compound  symmetry  experiment  method  result
monoclinic C₆H₁₃Cl₃CoN₂  P2₁  -  r²SCAN+rVV10  energy above the convex hull 145 meV/atom; cohesive energy Ec 4.13 eV per atom; mass per unit volume 1.86 g/cm^3
CoPtCl6  C2/c  -  r²SCAN+U+rVV10  energy above the convex hull 0.0 meV/atom; mass per unit volume 4.29 g/cm^3; ΔEf with SOC -0.805 eV per atom
monoclinic BaAg(CO₃)₂  C2/c  -  DFT (r2SCAN)  energy above the convex hull 34 meV/atom; cohesive energy Ec 5.37 eV per atom; mass per unit volume 4.69 g/cm^3
tetragonal MgGa₂SiN₄  I4̄2m  -  DFT (r2SCAN)  energy above the convex hull 29 meV/atom; cohesive energy Ec 4.88 eV per atom; mass per unit volume 4.70 g/cm^3
dioptase (CuSiO₃·H₂O)  -  density 3.3 g/cm³ (dioptase, natural mineral, specific gravity)  DFT (r2SCAN)  energy above the convex hull 22 meV/atom; cohesive energy Ec 4.77 eV per atom; mass per unit volume 3.30 g/cm^3
Ca2SnTe3  Immm  -  r²SCAN+rVV10  energy above the convex hull 27 meV/atom; cohesive energy Ec 3.92 eV per atom; mass per unit volume 5.00 g/cm^3; ΔEf with SOC -1.340 eV per atom
triclinic C₁₀H₁₂O₁₄Y₂  P1̄  -  r²SCAN+rVV10  energy above the convex hull 83 meV/atom; cohesive energy Ec 5.32 eV per atom; mass per unit volume 2.45 g/cm^3
rhombohedral Ra₂AsCl  R3̄m  -  r²SCAN+rVV10  energy above the convex hull 0.0 meV/atom; cohesive energy Ec 3.83 eV per atom; mass per unit volume 5.95 g/cm^3; ΔEf with SOC -1.897 eV per atom
monoclinic Tl₂HBr₃  C2/c  -  r²SCAN+rVV10  energy above the convex hull 32 meV/atom; cohesive energy Ec 2.61 eV per atom; mass per unit volume 6.19 g/cm^3; ΔEf with SOC -0.639 eV per atom
rhombohedral Na₇PaS₆  R3  -  DFT (r2SCAN)  energy above the convex hull 51 meV/atom; cohesive energy Ec 3.73 eV per atom; mass per unit volume 2.86 g/cm^3; ΔEf with SOC -1.472 eV per atom
orthorhombic scandium oxybromide  Pmmn  -  r²SCAN+rVV10  energy above the convex hull 0.0 meV/atom; cohesive energy Ec 5.93 eV per atom; mass per unit volume 3.87 g/cm^3
Ba3VBS7  Pnma  -  r²SCAN+rVV10  energy above the convex hull 0.0 meV/atom; cohesive energy Ec 5.00 eV per atom; mass per unit volume 3.75 g/cm^3
orthorhombic Ca₃TeSe₂  Immm  -  r²SCAN+rVV10  energy above the convex hull 25 meV/atom; cohesive energy Ec 4.60 eV per atom; mass per unit volume 4.03 g/cm^3; ΔEf with SOC -2.171 eV per atom
monoclinic K₂Mn₃V₂O₈(OH)₂  C2/m  -  r²SCAN+U  energy above the convex hull 0.0 meV/atom; mass per unit volume 3.48 g/cm^3
orthorhombic CsLiUSe₃  Cmcm  -  r²SCAN+rVV10  energy above the convex hull 0.0 meV/atom; cohesive energy Ec 4.35 eV per atom; mass per unit volume 5.69 g/cm^3; ΔEf with SOC -1.598 eV per atom
rhombohedral Rb₃PbNp₃Se₈  R3̄m  -  r²SCAN+rVV10  energy above the convex hull 10 meV/atom; cohesive energy Ec 4.33 eV per atom; mass per unit volume 6.04 g/cm^3
orthorhombic Sr₂La₆Cu₃TiO₁₆  Cmmm  -  r²SCAN+U  energy above the convex hull 23 meV/atom; mass per unit volume 6.55 g/cm^3
rhombohedral YBiSe₃  R3m  -  r²SCAN+rVV10  energy above the convex hull 36 meV/atom; cohesive energy Ec 4.28 eV per atom; mass per unit volume 6.22 g/cm^3; ΔEf with SOC -1.228 eV per atom
monoclinic Rb₂MgPaSe₄  P2/m  -  r²SCAN+rVV10  energy above the convex hull 25 meV/atom; cohesive energy Ec 4.21 eV per atom; mass per unit volume 5.19 g/cm^3; ΔEf with SOC -1.568 eV per atom
cubic K₄(O₂)₆Br  Im3̄  -  DFT (r2SCAN)  energy above the convex hull 39 meV/atom; cohesive energy Ec 2.99 eV per atom; mass per unit volume 2.40 g/cm^3
trigonal CuNbF₆  P3̄1c  -  DFT (r2SCAN)  energy above the convex hull 28 meV/atom; cohesive energy Ec 4.77 eV per atom; mass per unit volume 4.13 g/cm^3
cubic strontium zinc tungstate  Fm3̄m  -  DFT (r2SCAN)  energy above the convex hull 12 meV/atom; cohesive energy Ec 5.70 eV per atom; mass per unit volume 6.90 g/cm^3; ΔEf with SOC -2.691 eV per atom
triclinic LiNp₅S₈  P1  -  DFT (r2SCAN)  energy above the convex hull 23 meV/atom; cohesive energy Ec 5.44 eV per atom; mass per unit volume 7.87 g/cm^3; ΔEf with SOC -2.015 eV per atom
Rb2AuBi  Cmcm  -  r²SCAN+rVV10  energy above the convex hull 0.0 meV/atom; cohesive energy Ec 2.49 eV per atom; mass per unit volume 6.28 g/cm^3; ΔEf with SOC -0.463 eV per atom